Calculated properties

Formula	Space group	Theory	Result
tetragonal GaSbY2Zr2	#107	DFT-r2SCAN	volume of the conventional unit cell 298.8 Å³; number of formula units Z 2
In5As4Sb	R-3m	DFT-PBEsol	volume of the conventional unit cell (hexagonal axes) 707.4 Å³; number of formula units Z 3; volume per atom 23.58 Å³